{"compound": "NaBa2Y3Ag3Te9", "space_group": "Cmcm", "method": "r2SCAN", "modulus of rigidity (G) [GPa]": 15, "Young modulus [GPa]": 38}
{"compound": "titanium tritelluride (TiTe3)", "space_group": "P21/m", "system": "(100) surface", "method": "r2SCAN+D4", "surface energy σ [J/m2]": 0.2}
{"compound": "NiAuAl2", "space_group": "P4/mmm", "method": "r2SCAN", "electron occupation of the 3d subshell per nickel atom": 9.0, "centroid of the occupied Ni 3d PDOS (E_F = 0) [eV]": -2.54, "electron occupation of the 5d subshell per gold atom": 9.6, "centroid of the occupied Au 5d PDOS (E_F = 0) [eV]": -6.15, "electron occupation of the 3p subshell per aluminum atom": 2.4, "centroid of the occupied Al 3p PDOS (E_F = 0) [eV]": -4.95}
{"compound": "CuPt-ordered GaAs0.5P0.5", "space_group": "R3m", "method": "r2SCAN", "percent a-axis strain at 1% volumetric strain": 0.34, "percent c-axis strain at 1% volumetric strain": 0.33}
{"compound": "Pt2GaSi", "space_group": "P4/mmm", "method": "PBEsol", "E_f [eV/atom]": -0.4}
{"compound": "thorium nitride bromide (ThNBr)", "space_group": "P4/nmm", "system": "selenium atom occupying a bromine lattice site", "method": "r2SCAN+rVV10 with HSE06 band edges", "remark": "further charges may be stable", "(0/-) level relative to the valence band maximum [eV]": 0.83, "(0/-) level's depth below the conduction band minimum [eV]": 2.80}
{"compound": "Sc5NiZn4(100) slab", "space_group": "P4/mmm", "system": "outermost layer 5 Sc, subsurface NiZn4 and, on the other side, outermost layer NiZn4, subsurface 5 Sc", "method": "r2SCAN", "γ_avg [J/m2]": 1.68, "mean direction-averaged surface stress (tensile positive) [N/m]": 1.2}
{"compound": "Zr2TaFe", "space_group": "P4mm", "method": "r2SCAN", "modulus of rigidity (G) [GPa]": 48.2, "Young modulus [GPa]": 127, "transverse contraction ratio": 0.32, "volumetric mass density [g/cm3]": 9.35, "hydrostatic bulk modulus [GPa]": 111, "universal anisotropy index A^U": 0.68}
{"compound": "LaY2Au3", "space_group": "P4/mmm", "method": "r2SCAN", "density of states at the Fermi energy [per eV per atom]": 0.64}
{"compound": "Sc2Ir4SnGe", "space_group": "P4/nmm", "method": "r2SCAN", "E_f [eV/atom]": -0.7}
{"compound": "lithium hydroxide (001) deposited on gallium arsenide (100)", "method": "r2SCAN+rVV10", "ideal work of separation (W_sep) [J/m2]": 0.369, "shortest distance across the interface [Å]": 1.98, "interface dipole [eV]": -2.59}
{"compound": "K3Ac2PuS6", "space_group": "C2/m", "method": "r2SCAN+rVV10", "local magnetic moment on Pu [Bohr magnetons]": 4.76}
{"compound": "antiperovskite rubidium auride oxide", "space_group": "Pm-3m", "method": "HSE06 with spin–orbit coupling", "relaxation-time-normalized electrical conductivity of the undoped crystal at 600 K [×10¹⁸ per Ω m s]": 0.0024, "relaxation-time-normalized electrical conductivity of the undoped crystal at 900 K [×10¹⁸ per Ω m s]": 0.090}
{"compound": "Cs3HgZn2F9", "space_group": "P-3m1", "method": "r2SCAN shifted to the HSE06 gap", "threshold energy for direct absorption of 1 per micrometer [eV]": 5.15, "calculated blueshift of the absorption onset from the bandgap [eV]": 0.95, "threshold energy for direct absorption of 10 per micrometer [eV]": 5.73, "α at 589 nm (direct transitions only) [per μm]": 0.00, "maximum theoretical PV efficiency for a 0.5-micrometer-thick absorber (direct absorption only) [%]": 0.0}
{"compound": "magnesium orthostannate (Mg2SnO4)", "space_group": "Pbam", "method": "r2SCAN", "volume [Å^3/atom]": 11}
{"compound": "LaSn3Si3", "space_group": "P-3", "method": "r2SCAN", "E_f [eV/atom]": -0.2}